Q: What does DFT (r2SCAN) give for a neutral Sn vacancy in orthorhombic CsKSnZn [Ama2] (32-atom cell, from the pure elements)?
A: The formation enthalpy is 2.15 eV.